Calculations on the Y-Cu-In compound Y4Cu3In (space group #25) with DFT (r2SCAN) yield an electric field gradient Vzz at In of 13.6 ×10²¹ V/m², an In quadrupolar asymmetry parameter ηQ of 0.02, an In quadrupolar coupling magnitude of 254 MHz and a highest NQR transition frequency for In of 42.3 MHz.